First-principles data

We ran AM05 on Ru3CoRh2Al6 in Cmmm and found that its unit-cell volume is 308.7 Å³ and its number of formula units Z is 2. We ran r²SCAN on Ti3NbN4 in Pm-3m, cubic and found that its volume of the unit cell (8 atoms) is 78.64 Å³ and its volume per atom is 9.830 Å³. When LuAg3Te3 in R-3, rhombohedral is calculated with r2SCAN+rVV10, the conventional cell volume (hexagonal axes) is 1123 Å³ and the number of formula units Z is 6. When CsLiMg3(BF4)8 in P-3, trigonal is calculated with r²SCAN, the volume of the unit cell (45 atoms) is 706.0 Å³. When GeSb2Se2Te2 in R-3m, rhombohedral is calculated with r²SCAN, the cell volume (hexagonal axes, Z = 3) is 572.9 Å³ and the volume per atom is 27.28 Å³. We ran PBEsol on Cr2WPt in Ama2, orthorhombic and found that its volume of the unit cell (Z = 4) is 215.5 Å³. We ran r²SCAN on InBiS2 in R-3m and found that its unit cell volume (hexagonal axes) is 309.2 Å³ and its number of atoms in the cell is 12. When Dion–Jacobson layered perovskite CsSr2Nb3O10 is calculated with HSE06, the unit cell volume (Z = 1) is 239.0 Å³. When double perovskite Ca2GaTaO6 is calculated with PBE, the unit-cell volume is 236.2 Å³, the number of atoms in the cell is 20 and the volume per atom is 11.81 Å³. We ran Stillinger-Weber (force field) on Cd4SeSTe2 in Aem2, orthorhombic and found that its volume of the unit cell is 956.5 Å³ and its number of formula units Z is 4. When ZrTiAg in P4/nmm, tetragonal is calculated with r2SCAN-L, the conventional cell volume (6 atoms) is 115.2 Å³. When CuZnHgBTe4 in I-4 is calculated with HSE06, the cell volume V is 421.6 Å³ and the number of formula units Z is 2.